First-principles data

Q: What does PBEsol give for AlCsTe2 (space group C2/c, #15)?
A: The cell volume (16 atoms) is 631.7 Å³.

Q: What does r²SCAN give for CoThH3 (space group Pm-3m, #221)?
A: The unit cell volume is 48.15 Å³ and the number of atoms in the cell is 5.

Q: What does r²SCAN+rVV10 give for C12H11NO3 (space group Pc, #7)?
A: The unit-cell volume (54 atoms) is 500.0 Å³ and the volume per atom is 9.260 Å³.

Task: estimate the r²SCAN+rVV10 result for SnBaN2 (space group R-3m, #166).
Answer: volume of the unit cell (hexagonal axes) 189.0 Å³ and number of atoms in the cell 12

Q: What does r²SCAN give for CoCuBa2N2 (space group Pbcm, #57)?
A: The volume of the conventional unit cell (48 atoms) is 965.8 Å³.

Q: What does r²SCAN give for KAlSe2O8 (space group C2/m)?
A: The unit-cell volume is 340.9 Å³ and the number of atoms in the cell is 24.

Q: What does PBEsol give for Ni2NbZrGe2 (space group Pmn2_1, #31)?
A: The unit cell volume (12 atoms) is 174.5 Å³.

Task: estimate the LDA result for Hg3SeTe2 (space group P3m1) (remark: doubtful).
Answer: volume of the conventional unit cell 188.8 Å³, number of atoms in the cell 6 and volume per atom 31.46 Å³